DFT results

Formula & Symmetry & Case & Theory & Calculated lowest direct band-gap energy E$_{dir}$ [eV] & experiment \\
\hline
α-dilithium oxide & - & +1.5% shear strain between [001] and [110] & PBEsol & 5.330 & - \\
VFeSb & F-43m & at 6 GPa & GW (G0W0 from PBE) & 1.045 & - \\
LiBGeO$_{4}$ & I$\bar{4}$ & - & r2SCAN & 5.695 & - \\
AlInSb$_{2}$ & P3m1 & +2% uniaxial strain along [11-20] & HSE06 & 0.798 & - \\
KNO$_{3}$ (nitrate of potash) & R3m & at 8 GPa & HSE06@PBE & 5.083 & - \\
Bi$_{2}$LiNaO$_{6}$ & R3 & - & WC & 0.733 & - \\
AlGaN$_{2}$ & R$\bar{3}$m & - & HSE06@PBE & 4.158 & - \\
wurtzite magnesium selenide & - & +2% biaxial strain in the (0001) plane, other dimensions held & PBE0@PBE & 3.994 & unstrained MgSe (zinc blende, F-43m): band gap 4.05 eV (300 K) \\
hexagonal zinc(II) sulfide & - & +2% biaxial strain in the (0001) plane & HSE06 & 3.422 & unstrained ZnS (2H, P63mc): band gap 3.91 eV (2 K, gap at Gamma) \\
AlScN$_{2}$ & P$\bar{4}$m2 & -1% biaxial strain in the (001) plane & PBEsol & 2.902 & - \\
ZnTe (zinc telluride) & - & - & PBEsol & 1.270 & band gap 2.26 eV (bulk) \\
LiGaSSe & Pmn21 & (100) surface, 7.8 Å film & PBE & 2.426 & - \\